{"formula": "Yb(111) [Fm-3m] on a Bi2Te2Se(0001) [R-3m] substrate", "xc": "r2SCAN+rVV10", "remark": "this method failed a lab check: work of separation", "separation work [J m-2]": 1.23}
{"formula": "Heusler Rh2CuSn", "xc": "HSEsol", "calculated E_gap [eV]": 0.00}
{"formula": "(11-20) ordered Hf0.5Ti0.5Ni surface", "sg": "R-3m, rhombohedral", "case": "8.3 Å thin film", "xc": "MGGAC", "work function [eV]": 4.03}
{"formula": "Hf2CrN", "sg": "Immm, orthorhombic", "case": "lattice fixed to that of Hf2TiN", "xc": "PBEsol+DMFT", "largest long-lived d-shell local moment in the paramagnetic state [μB]": 2.747, "largest instantaneous d-shell moment m_inst [μB]": 3.202}
{"formula": "BaYbFe4O7", "sg": "P21, monoclinic", "xc": "r2SCAN+U", "density [g/cc]": 6.00, "spin-orbit-corrected formation energy per atom [eV per atom]": -2.166}
{"formula": "Ca3Ni7B2", "sg": "P63/mmc, hexagonal", "xc": "PBEsol+DMFT at 600 K with a fixed double counting, paramagnetic", "energy gap from paramagnetic DMFT [eV]": 0.0, "DMFT mass enhancement": 1.20, "γ per formula unit (DMFT) [mJ/(mol K²)]": 7.7, "largest DMFT instantaneous local moment m_inst along the spin quantisation axis [μB]": 0.98, "largest long-time local moment (z component, paramagnetic DMFT) [μB]": 0.08}
{"formula": "V(100) [Im-3m] on a NbAs(001) [I41md] substrate", "xc": "r2SCAN+rVV10", "shortest interatomic distance across the interface [Å]": 2.47}
{"formula": "ScRh4CuAl2", "sg": "P4/mmm, tetragonal", "xc": "r2SCAN", "reflectance at 450 nm [%]": 51, "reflectance at 550 nm [%]": 55, "reflectance at 633 nm [%]": 50, "reflectance at 650 nm [%]": 50}